{"formula": "tetragonal Ag2HgGeTe4", "sg": "I-4", "xc": "r2SCAN+rVV10", "mean phonon frequency [cm^-1]": 103, "Debye temperature θ_D from the average phonon frequency [K]": 197, "largest gap in the vibrational density of states (VDOS) [cm^-1]": 53, "ZPVE [meV per atom]": 19.1, "specific heat at constant volume at 298 K [J/(g K)]": 0.194}
{"formula": "cubic Laves phase CaPd2", "xc": "DFT-r2SCAN", "average vibrational frequency of the calcium atoms [cm^-1]": 157, "average vibrational frequency of the palladium atoms [cm^-1]": 129}